| formula | symmetry | case | method | remark | result |
|---|---|---|---|---|---|
| C12H18Br4 | Cc | - | r2SCAN+rVV10 shifted to the HSE06 gap | - | long-wavelength refractive index 1.73; high-frequency dielectric constant ε∞ 2.99; refractive index at a wavelength of 589 nm 1.75; optical anisotropy Δn in the long-wavelength limit 0.047; birefringence at a wavelength of 589 nm 0.052; νd 41 |
| SrTiTeO6 | P312 | electrons | HSE06 + spin-orbit coupling | - | Seebeck coefficient at 600 K and a carrier concentration of 1e+18 cm⁻³ -590 μV K⁻¹; Seebeck coefficient at 600 K and a carrier concentration of 1e+19 cm⁻³ -392 μV K⁻¹; Seebeck coefficient at 600 K and a carrier concentration of 1e+20 cm⁻³ -206 μV K⁻¹; Seebeck coefficient at 600 K and a carrier concentration of 1e+21 cm⁻³ -67 μV K⁻¹ |
| Li2MgBr4 | #65 | native magnesium interstitial (Mg_{i}) | HSE06 | further charges may be stable | (1+/2+) charge transition level above the VBM 4.58 eV; (1+/2+) charge transition level below the CBM 1.22 eV; (0/1+) charge transition level above the VBM 4.99 eV; (0/1+) charge transition level below the CBM 0.81 eV |
| KMgSb | #129 | - | PBEsol | - | modulus of rigidity 15 GPa; modulus of elasticity 38 GPa |
| Ag2CdCl6 | #14 | - | r2SCAN+rVV10 | - | mean net atomic charge of Ag from Bader analysis 0.85 e; mean net atomic charge of Cd from Bader analysis 1.21 e; mean net atomic charge of Cl from Bader analysis -0.49 e |
| Nb2SiP2 | #59 | - | r2SCAN | - | ρ 5.91 g/cm^3; formation energy ΔEcp relative to the most competing phases 21 meV atom⁻¹; atomization energy per atom 5.72 eV/atom; electronic density of states at the Fermi level N(EF) 0.24 per eV per atom |
| LaCoSb3 | #57 | - | r2SCAN | - | formation enthalpy -0.6 eV/atom |
| TcHBrCl6 | P1 | - | r2SCAN+rVV10 | - | site-averaged Tc spin moment (incl. induced contributions) 3 μ_B |